Calculated properties

## MgV2O4 (#88)
Boltzmann equation in r²SCAN+U results
off-diagonal share of the phonon thermal conductivity at 300 K in an r2SCAN+U BTE calculation: 1.17 %
mode-averaged phonon linewidth normalized by frequency at 300 K in r2SCAN with a Hubbard U correction: 0.7 %

## RaCaCu2O4 (#123)
Boltzmann equation in r²SCAN+U results
off-diagonal share of the phonon thermal conductivity at 300 K in an r2SCAN+U BTE calculation: 6.89 %
mean fractional linewidth ⟨Γ/ω⟩ at T = 300 K from the r2SCAN+U phonon Boltzmann equation: 3.30 %